crystal & space group & system & functional & lowest optical phonon at the zone centre (negative if imaginary) [cm⁻¹] \\
\hline
LiHSe & Cc & +0.8% uniaxial strain along [001] & HSE06 & 79.02 \\